Simulation summary

Task: estimate the r²SCAN+SOC result for TaTiMo₂P₄ (Pmm2).
Answer: cell volume V 119.5 Å³, number of formula units Z 1 and volume per atom 14.94 Å³

Q: What does SevenNet-l3i5 (machine-learned potential) give for δ-zirconium(II) hydride (Fm3̄m)?
A: The cell volume (12 atoms) is 112.1 Å³.

Task: estimate the PBE result for Li₅MgGe₂ (Pmmn).
Answer: unit cell volume (Z = 2) 285.1 Å³

Q: What does r²SCAN give for Pr₂NiPtO₆ (P2₁/c)?
A: The unit cell volume (Z = 2) is 245.8 Å³.